Calculated properties

At the r2SCAN+rVV10 level, the (110) surface of Al2SiTe [I-42d] (ending in Al over SiTe, from the bulk band edges) shows a surface electron affinity of 3.92 eV. According to SCAN+rVV10, a (11-20) slab of In₄P₄SZn [R3m] (4.1 Å slab) has a surface electron affinity of 3.65 eV. According to r2SCAN+U, a (001) slab of Ba₂CoO₇Si₂ [P-42₁m] (2 Ba termination above 2 O, from the bulk band edges) has a surface electron affinity of -1.76 eV. At the r2SCAN+rVV10 level, the (010) surface of ZnVO3 [Cmcm] (5.1 Å film) shows a surface electron affinity of 4.43 eV. At the HSE level, the (001) surface of SrSc2O4 [Cmcm] (ending in O over Sc, from the bulk band edges) shows a surface electron affinity of 2.28 eV. According to HSE, a (111) slab of Ba₂H₆Os [Fm-3m] (4.6 Å slab) has a surface electron affinity of 0.81 eV. According to r²SCAN, a (010) slab of O₃SiSn [P2/c] (Sn₂O₂ (out of Sn₂O₆) termination above 4 O (out of Sn₂O₆) and 2 Si, from the bulk band edges) has a surface electron affinity of 3.07 eV. At the r2SCAN+rVV10 level, a (100) slab of C₁₄H₁₄Cl₂N₄Pb [P2/c] (a half layer of Cl termination above a half layer of Pb, H, a half layer of Cl and C, from the bulk band edges) shows a surface electron affinity of 4.22 eV.